DFT results

## Ga3In5 (space group Fmmm, #69)
HISS results
remark: doubtful: it includes the strain energy of another functional's geometry
mixing enthalpy (reference states: In and Ga, both in space group I4/mmm): 37.14 meV/atom